Calculated properties

[PBEsol+DMFT] W2CoAg (Pmm2): electronic heat capacity coefficient γ = 10.216 mJ/(mol K²)
[PBEsol+DMFT] Ti3WAl2 (P4/mmm): electronic heat capacity coefficient γ = 10.170 mJ/(mol K²)
[PBEsol+DMFT] Ti4C3O (R-3m): electronic heat capacity coefficient γ = 8.128 mJ/(mol K²)
[PBEsol+DMFT] Ni2In3 (P-3m1): electronic heat capacity coefficient γ = 4.625 mJ/(mol K²)
[PBEsol+DMFT] IrRh (R-3m): electronic heat capacity coefficient γ = 6.190 mJ/(mol K²)
[PBEsol+DMFT] TaVGa (Imma), -1% biaxial strain in the (100) plane: electronic heat capacity coefficient γ = 6.390 mJ/(mol K²)
[PBEsol+DMFT] NiSeS (R-3m), two-dimensional (2D) nanosheet, 1-layer: electronic heat capacity coefficient γ = 3.696 mJ/(mol K²)
[PBEsol+DMFT] Nb2Ag (I4/mmm): electronic heat capacity coefficient γ = 5.364 mJ/(mol K²)
[PBEsol+DMFT] MnFeAlB2 (C2/m): electronic heat capacity coefficient γ = 37.915 mJ/(mol K²)
[PBEsol+DMFT] TaCo3 (I4/mmm): electronic heat capacity coefficient γ = 17.320 mJ/(mol K²)
[PBEsol+DMFT] Zr4Ta3TiGe4 (I-42m): electronic heat capacity coefficient γ = 19.55 mJ/(mol K²)
[PBEsol+DMFT] In3TiSn2O6 (C2/m), ordered C2/m structure with 56% unlike-atom pairs: electronic heat capacity coefficient γ = 8.09 mJ/(mol K²)
[PBEsol+DMFT] Z-phase TaCrN: electronic heat capacity coefficient γ = 2.706 mJ/(mol K²)
[PBEsol+DMFT] LaNi2Si2 (I4/mmm): electronic heat capacity coefficient γ = 8.560 mJ/(mol K²)
[PBEsol+DMFT] NbTa3 (Immm), at 8 GPa: electronic heat capacity coefficient γ = 12.324 mJ/(mol K²)
[PBEsol+DMFT] AgNiS2 (P6_3/mmc): electronic heat capacity coefficient γ = 8.428 mJ/(mol K²)
[PBEsol+DMFT] Cr3Al (Fm-3m): electronic heat capacity coefficient γ = 30.836 mJ/(mol K²)
[PBEsol+DMFT] Sr2Ru4Si2AsP (Amm2): electronic heat capacity coefficient γ = 11.39 mJ/(mol K²)
[PBEsol+DMFT] V2Zr2S5Se3 (Pm): electronic heat capacity coefficient γ = 41.72 mJ/(mol K²)
[PBEsol+DMFT] Nb3W2Mo (P4/mmm): electronic heat capacity coefficient γ = 8.766 mJ/(mol K²)
[PBEsol+DMFT] NiGa2Se4 (I-42m): electronic heat capacity coefficient γ = 24.521 mJ/(mol K²)
[PBEsol+DMFT] W2MoVTe8 (P3m1), (0001) in-plane biaxial strain of +1.5%, no out-of-plane cell relaxation: electronic heat capacity coefficient γ = 22.03 mJ/(mol K²)
[PBEsol+DMFT] CoMg3In (P4/mmm): electronic heat capacity coefficient γ = 7.770 mJ/(mol K²)
[PBEsol+DMFT] CoPtSi (F-43m): electronic heat capacity coefficient γ = 4.296 mJ/(mol K²)